Simulation summary

* amorphous Zr–Cu–Al–Ni (47 at.% Zr, 31 at.% Cu, 13 at.% Al and 9 at.% Ni): r2SCAN meta-GGA (remark: a learned potential made the glass) electronic density of states at the Fermi energy 0.78 per eV per atom, γ_band 2.2 ×10⁻⁴ k_B/K per atom
* amorphous nickel-palladium-phosphorus (40 at.% Ni, 40 at.% Pd and 20 at.% P): r2SCAN meta-GGA (remark: a learned potential made the glass) electronic density of states at the Fermi energy 0.61 per eV per atom, γ_band 1.7 ×10⁻⁴ k_B/K per atom
* amorphous W–Ta–Si–P (52 at.% W, 26 at.% Ta, 15 at.% Si and 7 at.% P): r2SCAN meta-GGA (remark: a learned potential made the glass) electronic density of states at the Fermi energy 0.53 per eV per atom, γ_band 1.6 ×10⁻⁴ k_B/K per atom
* amorphous Ni–Al–B–N (55 at.% Ni, 14 at.% Al, 11 at.% B and 20 at.% N): r2SCAN meta-GGA (remark: a learned potential made the glass) electronic density of states at the Fermi energy 0.56 per eV per atom, γ_band 1.6 ×10⁻⁴ k_B/K per atom